Computed values

| crystal | symmetry | method | remark | static relative permittivity |
|---|---|---|---|---|
| potassium yttrium pentafluoride | Pnma, No. 62 | DFT-r2SCAN | - | 6.4 |
| ZnCd3Te4 | Pmm2 | DFT-PBEsol | doubtful | 11.9 |
| lead oxalate | P-1, No. 2 | r2SCAN and r2SCAN+rVV10 | - | 12.6 |
| delafossite LaCuO2 | R-3m | DFT-r2SCAN | - | 12.3 |
| Mg5CaSe6 | Cm, No. 8 | DFT-PBEsol | - | 7.2 |
| Ca2SrBN3 | P4/mmm, No. 123 | DFT-r2SCAN | - | 15.9 |
| InScMgS4 | Imma, No. 74 | DFT-r2SCAN | - | 13.4 |
| MgRb2H4 | I4/mmm, No. 139 | DFT-r2SCAN | - | 7.4 |